Computed values

HSE06 predicts that interstitial N in amorphous LaAlO3 (mean over sites) (remark: this method failed its lab check; a learned potential made the glass) has a U_eff = E(q+1) + E(q−1) − 2E(q) at q = 0 of 0.46 eV, a U_eff = E(q+1) + E(q−1) − 2E(q) at q = -1 of 0.76 eV and a U_eff = E(q+1) + E(q−1) − 2E(q) at q = -2 of -0.61 eV.
HSE06 gives substitutional W on the Ti site in O₀.₆₆₆₇Ti₀.₃₃₃₃ glass (mean over sites) (remark: this method failed its lab check; a learned potential made the glass; only 3 of 6 sites gave a value) a U_eff = E(q+1) + E(q−1) − 2E(q) at q = +1 of 0.32 eV.
HSE06 gives substitutional P on the O site in O₀.₇₁₄₃Ta₀.₂₈₅₇ glass (mean over sites) (remark: this method failed its lab check; a learned potential made the glass) a U_eff = E(q+1) + E(q−1) − 2E(q) at q = 0 of -0.39 eV.
HSE06 gives a missing O atom in O₀.₄₅₄₅Si₀.₃₆₃₆N₀.₁₈₁₈ glass (mean over sites) (remark: this method failed its lab check in oxides; a learned potential made the glass; HSE06 spreads holes too much in silica) a U_eff = E(q+1) + E(q−1) − 2E(q) at q = +1 of -0.98 eV and a U_eff = E(q+1) + E(q−1) − 2E(q) at q = -1 of -1.23 eV.
HSE06 gives Ge on Ga's site in amorphous Ga2O3 (mean over sites) (remark: this method failed its lab check; a learned potential made the glass) a U_eff = E(q+1) + E(q−1) − 2E(q) at q = 0 of -0.81 eV.
HSE06 predicts that N on O's site in amorphous InGaZnO4 (mean over sites) (remark: this method failed its lab check; a learned potential made the glass) has a U_eff = E(q+1) + E(q−1) − 2E(q) at q = 0 of -0.11 eV.
HSE06 gives substitutional Cl on the O site in O₀.₄₅₄₅Hf₀.₁₈₁₈Si₀.₁₈₁₈N₀.₁₈₁₈ glass (mean over sites) (remark: this method failed its lab check in oxides; a learned potential made the glass; only 2 of 6 sites gave a value) a U_eff = E(q+1) + E(q−1) − 2E(q) at q = 0 of -1.10 eV.
HSE06 predicts that substitutional C on the O site in O₀.₆₃₆₄La₀.₁₈₁₈Hf₀.₁₈₁₈ glass (mean over sites) (remark: this method failed its lab check; a learned potential made the glass) has a U_eff = E(q+1) + E(q−1) − 2E(q) at q = +1 of 0.49 eV, a U_eff = E(q+1) + E(q−1) − 2E(q) at q = 0 of 0.23 eV and a U_eff = E(q+1) + E(q−1) − 2E(q) at q = -1 of -0.24 eV.